DFT results

Calculations on tetragonal TaNb4MoSn2 (P-4m2) with r2SCAN+rVV10 yield a cell volume V (Z = 1) of 144.5 Å³.

With PET-OMAD-S (machine-learned potential), we obtain for orthorhombic Ga4BSbAs4 (Imm2) a cell volume V of 433.7 Å³ and a number of formula units Z of 2.

Calculations on orthorhombic ScSeCl (Pmmn) with MACE-MPA-0+D3(BJ) (machine-learned potential) yield a cell volume V (Z = 2) of 145.4 Å³ and a volume per atom of 24.23 Å³.

With PBEsol, we obtain for orthorhombic CoPt2Al2 (Imm2) a cell volume V (Z = 2) of 136.1 Å³.